Cd3SeS2 (Fdd2), nitrogen dopant on a sulfur site, 8a (0, 0, 0.63) by r2SCAN+rVV10 with HSE06 band edges → no. of unpaired e⁻ (charge +2) 1, no. of unpaired e⁻ (charge +1) 0.00, no. of unpaired e⁻ (charge 0) 1, no. of unpaired e⁻ (charge -1) 0.00
monoclinic GaAlO3 (C2/m), Cl on O's site, site 4i at 0.17 0 0.62 by r2SCAN with HSE06 band edges (remark: further charges may be stable) → no. of unpaired e⁻ (charge +1) 0.00, no. of unpaired e⁻ (charge 0) 1
C14H8Cu2N6O (C2/c), chlorine dopant on an oxygen site by r2SCAN+rVV10 with HSE06 band edges → no. of unpaired e⁻ (charge 0) 1
BaZnSnS4 (Fdd2), Zn on Sn's site, site 16b at 0.07 0.38 0.29 by r2SCAN+rVV10 with HSE06 band edges (remark: further charges may be stable) → no. of unpaired e⁻ (charge +2) 0.00, no. of unpaired e⁻ (charge 0) 0.00, no. of unpaired e⁻ (charge -1) 1, no. of unpaired e⁻ (charge -2) 0.00